Computed values

## NaTlMnCl4 in P21/m
r²SCAN+U+rVV10 shifted to the HSE06 gap results
refractive index along the b axis at 589 nm: 1.80
index of refraction at 5° to the a-axis for a wavelength of 589 nm: 1.83
refractive index (589 nm, nearly ⊥ ab plane): 1.87

## Cs2CeSm2S6 (cesium cerium samarium sulfide) in C2/m
r²SCAN+rVV10 shifted to the HSE06 gap results
refractive index n for 589 nm light polarised normal to (001): 2.14
refractive index n_a at 589 nm: 2.40
refractive index along the b axis at 589 nm: 2.41

## LiNiIrO4 (lithium nickel iridium oxide) in Imma
r²SCAN+U shifted to the HSE06 gap results
refractive index n_a at 589 nm: 2.02
refractive index along the b axis at 589 nm: 2.57
refractive index along the c axis at 589 nm: 1.88

## Rb4PbP2Se8 in Ibam
r²SCAN+rVV10 shifted to the HSE06 gap results
refractive index n_a at 589 nm: 2.43
refractive index along the b axis at 589 nm: 2.60
refractive index along the c axis at 589 nm: 2.49

## YPuO4 (yttrium plutonium oxide) in P4/mmm
r²SCAN shifted to the HSE06 gap results
ordinary-ray index of refraction at a wavelength of 589 nm: 3.40
refractive index along the c axis at 589 nm: 2.66

## Tl2Ag2NpS4 (thallium silver neptunium sulfide) in C2/m
r²SCAN shifted to the HSE06 gap results
principal index of refraction at λ = 589 nm with vibration direction 8° from c: 3.05
refractive index along the b axis at 589 nm: 3.16
refractive index at 589 nm for light polarized almost perpendicular to the bc plane: 3.48

## Ce2SeCl2F2 in R-3m
r²SCAN+rVV10 shifted to the HSE06 gap results
ordinary-ray index of refraction at a wavelength of 589 nm: 1.94
refractive index along the c axis at 589 nm: 1.95

## Ca2Bi2O2S3 in C2/m
r²SCAN shifted to the HSE06 gap + spin-orbit coupling results
principal index of refraction at λ = 589 nm with vibration direction 6° from c: 2.53
refractive index at 589 nm for light polarized almost perpendicular to the bc plane: 3.64
refractive index along the b axis at 589 nm: 3.98